DFT results

With Boltzmann equation in PET-OMat, on a structure that the potential relaxed and DFT didn't, we obtain for rhombohedral Mg4NiO5 (No. 166) (temperature: 300) a MLIP-BTE average phonon linewidth normalized by frequency at 300 K of 1.04 %, a relative coherence contribution to the lattice thermal conductivity at 300 K (BTE, machine-learned potential) of 3.46 %, a relative weight of the four-phonon channel in the scattering of phonons that carry heat, from MLIP-based Boltzmann transport at 300 K of 8.5 % and a phonon mean free path at 50% cumulative lattice thermal conductivity at 300 K (BTE, machine-learning potential) of 17.4 nm.